DFT results

Task: estimate the DFT-HSE06 result for Ca3Cu4Ga4 (I-43m).
Answer: density of states within about 0.4 eV of the Fermi level 0.362 states/eV per atom

Q: What does DFT-r2SCAN give for La4As3O4 (Amm2)?
A: The daylight through a 10 nm film is 72 %, the width of hyperbolic range is 0.72 eV and the mean interband ε2 from 800 to 2500 nm is 2.4.